DFT results

Crystal  Symmetry  System  Functional  Remark  Result  observed
Ta-Pd-Al compound TaPd$_{8}$Al$_{2}$  Immm  -  DFT (r2SCAN)  -  formation energy -0.6 eV/atom  -
V$_{2}$O$_{9}$P$_{2}$  Pbcn  -  r2SCAN+U  -  shear modulus 65.6 GPa; elastic modulus (E) 151 GPa; negative ratio of transverse to axial strain 0.15; crystal density 3.43 g/cc; bulk modulus 63.0 GPa; A$_{U}$ 1.2  -
SnP$_{2}$Se$_{6}$  R3  calculated at 600 K  r2SCAN+rVV10  -  median mean free path of heat carriers 22 nm; median group velocity of heat-carrying phonons 1.9 km/s; median relaxation time τ of the heat carriers 9.6 ps  -
Ca-Hf-Ir compound CaHf$_{4}$Ir$_{5}$  P4/mmm  -  DFT (r2SCAN)  -  density of states at the Fermi energy 0.58 per eV per atom  -
Na$_{2}$BeTiS$_{4}$ (sodium beryllium titanium sulfide)  I$\bar{4}$  -  r2SCAN+SOC  -  r2SCAN gap with SOC 2.47 eV  -
Rb$_{3}$Ag$_{2}$SnCl$_{9}$ (rubidium silver tin chloride)  P$\bar{3}$m1  -  hybrid DFT (HSE06)  -  computed direct gap E$_{g}$^dir 0.81 eV; computed band gap with SOC 0.55 eV; computed minimum direct band gap with spin-orbit coupling 0.79 eV  -
SrBiO3  P21/c  -  r2SCAN, of the electrons alone, at long wavelengths  -  optical birefringence 0.077; optical refractive index 2.641  -
TiNi12Zn3  P4/mmm  -  r2SCAN+SOC  -  orbital moment of Ti for c-axis magnetisation -0.003 μB; titanium orbital moment m$_{orb}$ for S ∥ a -0.003 μB  -
Ti4AuC2  Cmcm  -  DFT (r2SCAN)  -  Im ε$_{inter}$ at ħω = 0.5 eV 54; Im ε$_{inter}$ at ħω = 0.75 eV 45; Im ε$_{inter}$ at ħω = 1 eV 36; Im ε$_{inter}$ at ħω = 1.25 eV 24; Im ε$_{inter}$ at ħω = 1.5 eV 17; Im ε$_{inter}$ at ħω = 2 eV 15  -
SnHfO$_{3}$ (tin hafnium oxide)  P2$_{1}$/m  -  DFT-PBEsol  -  lowest q = 0 optical phonon frequency ν$_{opt}$ (minus sign if imaginary) 72.00 1/cm; mean clamped-ion dielectric constant 6.293; average lattice thermal conductivity at 300 K 7.152 W/(m K); directionally averaged lattice thermal conductivity at 300 K without isotope scattering 7.222 W/(m K); n$_{∞}$ (orientational average) 2.509  -
Fe4Rh2GaSi  P-4m2  -  r2SCAN+SOC  -  net spin magnetization 1.26 T  -
protoenstatite (MgSiO$_{3}$)  -  -  DFT (r2SCAN)  -  dimensionless Fröhlich coupling strength for electrons 1.92; electron-polaron binding energy E$_{b}$ 168 meV; polaron-renormalized electron effective mass 0.64 m_e; hole Fröhlich coupling constant 6.93; averaged LO-phonon energy E$_{LO}$ 85 meV  -
Ca-Ni-Sn compound Ca$_{7}$Ni$_{4}$Sn$_{13}$  P4/m  119Sn nuclear gamma resonance (NGR) spectrum  DFT (r2SCAN)  -  average isomer shift relative to CaSnO$_{3}$ or SnO$_{2}$ 2.05 mm/s  -
Li$_{4}$Mn$_{3}$CrP$_{4}$O$_{16}$  Pm  -  r2SCAN+U  -  hole effective mass along the b axis 1.2 m_e; hole effective mass along [100] 49 m_e  -
Sr-Mg-Sn compound SrMgSn$_{3}$  I$\bar{4}$m2  -  DFT (r2SCAN)  -  distance between the nearest magnesium and tin atoms 3.03 Å; smallest tin–tin separation d$_{min}$ 3.03 Å; distance between the nearest strontium and tin atoms 3.60 Å  -
Li2BeH4  P21/c  electrons  HSE06+SOC  -  thermopower at 600 K for a doping level of 1e+18 cm⁻³ -548 μV/K; thermopower at 600 K for a doping level of 1e+19 cm⁻³ -351 μV/K; thermopower at 600 K for a doping level of 1e+20 cm⁻³ -170 μV/K; thermopower at 600 K for a doping level of 1e+21 cm⁻³ -50 μV/K  -
PdCr2Te4  Fd-3m  -  r2SCAN+rVV10  -  elastic stiffness constant C$_{11}$ 78.2 GPa; elastic stiffness constant C$_{12}$ 63.2 GPa; elastic stiffness constant C$_{44}$ 18.8 GPa  -
LuNbO$_{4}$ (lutetium niobium oxide)  P2/c  -  r2SCAN+D3(BJ)  -  static relative permittivity 17  LuNbO4 (C2/c): static permittivity = 17.4 (ceramic, microwave frequency (GHz))
Ba$_{3}$In$_{2}$P$_{4}$ (barium indium phosphide)  C2/c  -  DFT (r2SCAN)  -  cell volume per atom 30 Å3/atom  -
Ba2ZnWO6  Fm-3m  electrons  HSE06+SOC  -  thermopower at 900 K for a doping level of 1e+18 cm⁻³ -786 μV/K; thermopower at 900 K for a doping level of 1e+19 cm⁻³ -588 μV/K; thermopower at 900 K for a doping level of 1e+20 cm⁻³ -390 μV/K; thermopower at 900 K for a doping level of 1e+21 cm⁻³ -195 μV/K  -
NaCuS (sodium copper sulfide)  F$\bar{4}$3m  -  DFT-PBEsol  doubtful: the cell is unstable against strain in DFT  second-order elastic constant C$_{11}$ 99.50 GPa; second-order elastic constant C$_{12}$ 36.96 GPa; second-order elastic constant C$_{44}$ -98.61 GPa  -
Sr$_{5}$GeBi$_{2}$  Pnma  -  r2SCAN shifted to the HSE06 gap+SOC  -  long-wavelength index of refraction 3.57; optical permittivity ε$_{opt}$ 12.7; refractive index at 589 nm 3.69; birefringence Δn at long wavelengths 0.034; optical birefringence at 589 nm 0.188; direct absorption onset at α = 1 μm⁻¹ 0.56 eV  -
Y-Mg-Co compound Y$_{6}$Mg$_{23}$Co  Fm$\bar{3}$m  -  DFT (r2SCAN)  -  formation energy -0.1 eV/atom  -
amorphous iron-titanium-boron-phosphorus (61 at.% Fe, 9 at.% Ti, 7 at.% B and 23 at.% P)  -  -  DFT (r2SCAN)  a learned potential made the glass; this method failed its lab check  lattice thermal conductivity at 300 K 0.77 W/(m K)  -